{"compound": "palladium selenite (100) surface", "space_group": "P21/m", "system": "top layer Se, then 3 O, from the bulk band edges", "method": "r2SCAN+rVV10", "surface electron affinity χ [eV]": 3.4}